## Yb₂Pd₃Ge₅ [Ibam]
PBEsol, at 300 K with vibrations results
finite-temperature volume V at 300 K (DFT-PBEsol, vibrations included): 18.38 Å³ per atom

## GaSn₇ [P4̄3m]
PBEsol, at 300 K with vibrations results
finite-temperature volume V at 300 K (DFT-PBEsol, vibrations included): 33.34 Å³ per atom

## BaOsPF [P4/nmm]
PBEsol, at 300 K with vibrations results
finite-temperature volume V at 300 K (DFT-PBEsol, vibrations included): 19.29 Å³ per atom

## NiMnN [P4/mmm]
PBEsol, at 300 K with vibrations results
finite-temperature volume V at 300 K (DFT-PBEsol, vibrations included): 9.60 Å³ per atom

## YZn₄Al₄P₈ [P3̄m1]
PBEsol, at 300 K with vibrations results
finite-temperature volume V at 300 K (DFT-PBEsol, vibrations included): 19.73 Å³ per atom

## CaCdGe [P6̄2m]
PBEsol, at 300 K with vibrations results
finite-temperature volume V at 300 K (DFT-PBEsol, vibrations included): 22.69 Å³ per atom

## Fe₄AlB₄ [Immm]
PBEsol, at 300 K with vibrations results
finite-temperature volume V at 300 K (DFT-PBEsol, vibrations included): 8.46 Å³ per atom

## Zr₅Sn₃Si [P6₃/mcm]
PBEsol, at 300 K with vibrations results
finite-temperature volume V at 300 K (DFT-PBEsol, vibrations included): 20.82 Å³ per atom

## Ti₂BC [R3̄m]
PBEsol, at 300 K with vibrations results
finite-temperature volume V at 300 K (DFT-PBEsol, vibrations included): 10.58 Å³ per atom

## Y2ScTc [Pnma]
PBEsol, at 300 K with vibrations results
finite-temperature volume V at 300 K (DFT-PBEsol, vibrations included): 24.46 Å³ per atom

## V₁₄RuAs [Pm3̄m]
PBEsol, at 300 K with vibrations results
finite-temperature volume V at 300 K (DFT-PBEsol, vibrations included): 13.06 Å³ per atom

## Zr₃Nb₂Si₃B [P6₃/mcm]
PBEsol, at 300 K with vibrations results
finite-temperature volume V at 300 K (DFT-PBEsol, vibrations included): 16.04 Å³ per atom